Computed values

Q: What does DFT (r2SCAN) give for tetragonal NiRh4Pt3 (#139)?
A: The energy above the ground-state hull is 33 meV per atom, the atomization energy per atom is 5.46 eV atom⁻¹, the N(E_F) is 1.24 per eV per atom, the Sommerfeld constant without mass enhancement is 23.28 mJ/(mol K²), the D_calc is 15.6 g/cm³ and the SOC-corrected formation energy is -0.030 eV atom⁻¹.

Q: What does DFT (r2SCAN) give for orthorhombic PtSc6S4 (#63)?
A: The energy above the ground-state hull is 8 meV per atom, the atomization energy per atom is 5.61 eV atom⁻¹, the N(E_F) is 0.45 per eV per atom, the Sommerfeld constant without mass enhancement is 11.6 mJ/(mol K²), the D_calc is 4.79 g/cm³ and the SOC-corrected formation energy is -1.821 eV atom⁻¹.

Task: estimate the a learned potential, quasi-harmonic to first order, at constant pressure, without any electrons' part, on a structure that the potential relaxed and DFT didn't result for cubic Sc6Fe15Ga8 (#225).
Answer: MLIP-predicted specific heat at constant pressure at 300 K 690 J/(mol K)

Task: estimate the DFT (r2SCAN) result for tetragonal Sc2RuNi (#123).
Answer: lowest ω_opt(Γ) (< 0 if imaginary) 141.7 cm^-1, direction-averaged CLTE at 300 K 9.007 ppm/K, linear thermal expansivity normal to the c-axis at 300 K 8.463 ppm/K, α_c at 300 K 10.10 ppm/K, macroscopic Grüneisen parameter at 300 K 1.483 and constant-pressure heat capacity at 300 K 95.12 J/(mol K)

Q: What does DFT (r2SCAN) give for tetragonal Sr2Pt4Si3 (#119)?
A: The energy above the ground-state hull is 98 meV per atom, the atomization energy per atom is 5.40 eV atom⁻¹, the N(E_F) is 0.56 per eV per atom, the Sommerfeld constant without mass enhancement is 11.88 mJ/(mol K²), the D_calc is 9.85 g/cm³ and the SOC-corrected formation energy is -0.899 eV atom⁻¹.

Q: What does DFT (r2SCAN) give for cubic MgRuRhSb (#216)?
A: The energy above the ground-state hull is 59 meV per atom, the atomization energy per atom is 4.40 eV atom⁻¹, the N(E_F) is 0.41 per eV per atom, the Sommerfeld constant without mass enhancement is 3.92 mJ/(mol K²), the D_calc is 9.45 g/cm³ and the SOC-corrected formation energy is -0.399 eV atom⁻¹.

Q: What does PBEsol+DMFT give for VMo5ZrN7 (R3m)?
A: The γ_el is 28.32 mJ/(mol K²).

Task: estimate the PBEsol+DMFT result for TaRuCoAl (P4mm).
Answer: γ_el 6.564 mJ/(mol K²)

Q: What does DFT (r2SCAN) give for hexagonal Ta2S3 (#182)?
A: The C_V at 50 K is 20.0 J/(mol K), the C_V at 100 K is 52.5 J/(mol K), the C_V at 200 K is 93.0 J/(mol K), the C_V at 298 K is 108.5 J/(mol K), the C_V at 600 K is 120.5 J/(mol K) and the C_V at 1000 K is 123.0 J/(mol K).

Task: estimate the DFT (r2SCAN) result for tetragonal Sc3GeN (#127).
Answer: energy above the ground-state hull 72 meV per atom, atomization energy per atom 5.45 eV atom⁻¹, N(E_F) 0.56 per eV per atom, Sommerfeld constant without mass enhancement 6.55 mJ/(mol K²) and D_calc 4.45 g/cm³

Task: estimate the PBEsol+DMFT result for a (110)-oriented cubic TiFeCoSn surface (#216) (thickness t = 4.2 Å).
Answer: γ_el 22.520 mJ/(mol K²)

Q: What does PBEsol+DMFT give for a (10-10)-oriented ZrNiAl-type LaPdSn surface (thickness t = 6.6 Å)?
A: The γ_el is 7.281 mJ/(mol K²).